In the lab, ZrSiO4 (zircon, I41/amd) shows a formation enthalpy of -2033.4 kJ/mol. With DFT-LDA, we obtain for reidite (ZrSiO4) (I41/a) (remark: doubtful: it includes the strain energy of another functional's geometry) a ΔHf of -3.64 eV per atom. Calculations on orthorhombic PbSe (Cmcm) with r2SCAN+rVV10 yield a layer thickness d (between outermost atomic centres) of 2.82 angstrom, an interlayer spacing in the crystal of 6.00 angstrom and a shortest interlayer contact of 3.79 angstrom. With r2SCAN with HSE06 band edges, we obtain for a Tb-on-Pb substitution in monoclinic Ti2PbO6 (C2/m) (Δμ from equilibrium with the host's decomposition products) a defect formation energy of the -1 charge state for EF at the valence band edge of 1.71 eV. Calculations on Se on the Zn site in cubic ordered Cd0.125Zn0.875Se (F-43m) (Wyckoff position 24g (0.0, 0.25, 0.25), chemical potential limit giving the lowest defect formation energy) with r2SCAN with HSE06 band edges (remark: further charges may be stable) yield a defect formation energy of the +2 charge state for EF at the valence band edge of 0.89 eV, a defect formation energy of the +1 charge state for EF at the valence band edge of 1.01 eV, a defect formation energy of the 0 charge state for EF at the valence band edge of 1.59 eV, a defect formation energy of the -1 charge state for EF at the valence band edge of 3.38 eV and a defect formation energy of the -2 charge state for EF at the valence band edge of 5.08 eV.